- orthorhombic Sr2Si(100)/tetragonal BaAu2O4(110) junction: r²SCAN+rVV10 with HSE06 band edges VBM of Sr2Si relative to BaAu2O4 2.08 eV, CBM of Sr2Si relative to BaAu2O4 -0.137 eV
- TiS2/GaSe monolayer junction: r²SCAN+rVV10 with HSE06 band edges (remark: this method failed a lab check: a barrier's change between two contacts, against spectra) barrier height Φ_Bn 2.387 eV, barrier height Φ_Bp 0.601 eV
- WMoRh4 (C2/m): r²SCAN (remark: metallic, and in good metals electrons carry most of the heat) K/μ 2.26, longitudinal acoustic velocity 5.93 km/s, transverse elastic wave velocity v_t 3.13 km/s, average elastic wave velocity v_m 3.50 km/s, Debye characteristic temperature 430 K, κ_L,min 1.2 W m⁻¹ K⁻¹
- monoclinic LaSc3Se6 (P21/m): r²SCAN hull distance 36 meV atom⁻¹, cohesive energy per atom 5.16 eV/atom, mass density 5.11 g/cm^3
- monoclinic Ga2Sn3Cl8 (C2/m): r²SCAN+rVV10 E_f -1.01 eV/atom
- cubic Hg3Se2Cl2 (I213), chlorine vacancy (V_{Cl}): HSE (+/-) defect level above the top of the valence band 2.30 eV, (+/-) defect level below the bottom of the conduction band 0.58 eV
- NiCuAl2 (Cmme): GGA-PBEsol volume 12.4 Å³ per atom
- rhombohedral HgGa2Si6Se2 (R-3m): r²SCAN+rVV10 energy above the convex hull of competing phases 25 meV atom⁻¹, cohesive energy per atom 3.96 eV/atom